Within PET-MAD-S 1.6 (machine-learned potential), Cu substituting for Ag in SrScAgTe3 in P21/m (1 in 4) is found to have a ΔE_sub of 0.13 eV.

Within r2SCAN+U shifted to the HSE06 gap, trigonal GaFeAg2O4 in P-3m1 is found to have a calculated excess of the optical onset over the energy gap of 0.62 eV, an absorption threshold for vertical transitions at α = 10 μm⁻¹ of 3.34 eV, a direct absorption coefficient at 589 nm of 0.00 per μm and a η_max of an ideal 0.5 μm thick solar cell (direct transitions only) of 5.3 %.

Within MACE-MPA-0+D3(BJ) (machine-learned potential), AcScTeO6 in P312 (-2% uniaxial strain along [0001]) (remark: without LO-TO splitting) is found to have a highest-frequency Γ mode without LO–TO splitting of 686 1/cm.

rhombohedral TiHfFeLiO6 in R3 was studied in TASK (remark: doubtful), where its reciprocal of the direction-averaged inverse hole effective mass equals 2.897 mₑ.

Within r2SCAN+U, CsNi2F6 in Fd-3m is found to have an ε″ (interband, 0.5 eV) of 13, an ε″ (interband, 0.75 eV) of 3.5, an ε″ (interband, 1 eV) of 1.8, an ε″ (interband, 1.25 eV) of 0.45, an ε″ (interband, 1.5 eV) of 0.07 and an ε″ (interband, 2 eV) of 0.30.

Within WC, Ba2GaAl in R3m (remark: doubtful) is found to have a D(E) averaged from about 0.2 eV below to about 0.2 eV above EF of 0.692 states/eV per atom and a Fermi velocity averaged over the Fermi surface of 2.449 10⁵ m/s.

Within r²SCAN, RuIr3O8 in Immm is found to have a calculated density of 10.55 g cm⁻³, a decomposition energy (negative if stable) of -1 meV/atom, a cohesive energy of the solid of 5.22 eV/atom and a N(EF) of 0.42 per eV per atom.

Within r2SCAN+U, rhombohedral MgMnB2O6 in R-3 is found to have a calculated lowest direct bandgap of 2.64 eV.

monoclinic Ta3O4N in C2/m was studied in r²SCAN, where its maximum local magnetic moment equals 0.38 μB, its μ0M equals 0.11 T, its abs((N_↑ − N_↓)/(N_↑ + N_↓)) at EF equals 48 % and its FM stabilisation energy against the most favourable competing order equals 8 meV per magnetic atom.

LiSrSb in Pnma (at 300 K) was studied in r2SCAN+rVV10, where its 50% thermal conductivity accumulation frequency at 100 nm grain size equals 64 1/cm and its 90% thermal conductivity accumulation frequency at 100 nm grain size equals 102 1/cm.

Within r²SCAN, tetragonal Ni6MnAs in P4/mmm is found to have an average Mn Bader charge of 0.69 e, an average Ni Bader charge of -0.08 e and an average As Bader charge of -0.20 e.

Within r2SCAN+U, orthorhombic CaV2O9P2 in Pnma (at 600 K) is found to have a 50% quantile of the κL-weighted phonon frequency distribution of 89 1/cm and a 90% quantile of the κL-weighted phonon frequency distribution of 375 1/cm.

rhombohedral ordered CaTe0.5Se0.5 in R-3m was studied in r2SCAN+rVV10, where its mean atomic volume equals 28.8 Å³/atom.

Within r2SCAN with HSE06 band edges, Li on Be's site in BeCdGe2P4 in I-4 (in the growth that favours it most) is found to have a defect formation energy at mid-gap of 0.21 eV.

Within r2SCAN+rVV10, orthorhombic MoGe2(100) on a cubic Cu(111) substrate, coincidence cell 4 is found to have an interfacial work of separation of 2.97 J/m², a d_min (film–substrate) of 2.27 Å and a work function of the film minus that of the substrate of -0.0415 eV.

Cl_O in orthorhombic Al4BaO7 in Pmn21 (site 4b at 0.13 0.73 0.83, in the growth that favours it most) was studied in r2SCAN with HSE06 band edges, where its E_form at the VBM (q = +1) equals -2.71 eV and its E_form at the VBM (q = -1) equals 8.73 eV.

Within r2SCAN+rVV10, monoclinic NpSr2Tl3Se6 in C2/m is found to have an energy above the ground-state hull of 48 meV/atom, a cohesive energy of the solid of 4.02 eV/atom and a calculated density of 6.78 g cm⁻³.

tetragonal TiMnCu2S4 in I-42m was studied in HSE06, where its calculated bandgap equals 1.93 eV.

Within r²SCAN, HfRhAu2 in P4/nmm is found to have an average Hf Bader charge of 1.84 e, an average Rh Bader charge of -0.69 e and an average Au Bader charge of -0.58 e.

tetragonal Au2PtMg in P4/mmm was studied in r²SCAN, where its ε″ (interband, 0.5 eV) equals 34, its ε″ (interband, 0.75 eV) equals 42, its ε″ (interband, 1 eV) equals 29, its ε″ (interband, 1.25 eV) equals 32, its ε″ (interband, 1.5 eV) equals 31 and its ε″ (interband, 2 eV) equals 26.

Within HSEsol, cubic sodium sulfide is found to have a calculated bandgap of 3.47 eV.

a-Se49Te38Ge13 was studied in r2SCAN+rVV10 (remark: a learned potential made the glass), where its mass density (ρ) equals 4.902 g cm⁻³, its E equals 16.438 GPa, its mean coordination number equals 2.340, its mean bond length equals 2.533 Å and its energy of formation from the elements equals -0.017 eV/atom.

Within r2SCAN+rVV10, monoclinic Th2YCs3Se6 in C2/m is found to have an ωp of 2.39 eV, a r.m.s. Fermi speed of 3.71 ×10⁵ m/s, a figure of merit ρ0λ of 33.0 ×10⁻¹⁶ Ω m², a minimum unscreened plasma frequency of 1.42 eV, a plasma frequency along the direction where it is highest of 2.75 eV and a ρλ product along the best axis of 25.0 ×10⁻¹⁶ Ω m².

monoclinic Sn3TiS3Se5 in Pm was studied in rVV10, where its mean atomic volume equals 25.0 Å³/atom.

monoclinic TlNa2KI4 in P2/m was studied in r2SCAN+rVV10, where its Vzz(K) equals -0.55 ×10²¹ V/m², its K-site field-gradient asymmetry parameter equals 0.04, its K NQCC (absolute value) equals 0.807 MHz, its highest K NQR frequency equals 0.404 MHz, its Vzz(Tl) equals -2.53 ×10²¹ V/m² and its Tl-site field-gradient asymmetry parameter equals 0.14.

La2GeMoO8 in I-4 was studied in r²SCAN, where its elastic stiffness C11 equals 197 GPa, its elastic stiffness C12 equals 124 GPa, its elastic stiffness C13 equals 91.2 GPa, its elastic stiffness C33 equals 186 GPa, its elastic stiffness C44 equals 34.0 GPa and its elastic stiffness C66 equals 47.1 GPa.

monoclinic MnGe2Br6 in C2/m was studied in HSE06, where its calculated band gap of the monolayer equals 3.41 eV.

Within r²SCAN, orthorhombic InPtCa(210) surface in Pnma (top layer Pt, then Ca) is found to have a surface energy of 0.85 J/m².

A (110) slab of tetragonal zinc tantalate (ZnTa2O6) in P42/mnm (top layer 2 O, then O) was studied in r²SCAN, where its surface energy equals 1.05 J/m².

Within r²SCAN, monoclinic Al2InP3 in Cc is found to have an elastic stiffness C11 of 152 GPa, an elastic stiffness C12 of 53.2 GPa, an elastic stiffness C13 of 43.4 GPa, an elastic stiffness C22 of 153 GPa, an elastic stiffness C23 of 43.5 GPa and an elastic stiffness C33 of 161 GPa.

orthorhombic RhK2S2 in Immm was studied in r²SCAN, where its Vzz(K) equals 1.48 ×10²¹ V/m², its K-site field-gradient asymmetry parameter equals 0.67, its K NQCC (absolute value) equals 2.15 MHz, its highest K NQR frequency equals 1.15 MHz, its Vzz(Rh) equals 11.0 ×10²¹ V/m² and its Rh-site field-gradient asymmetry parameter equals 0.96.

Within HSE06, cubic Pd2P in Fm-3m is found to have a bulk elastic modulus of 174 GPa.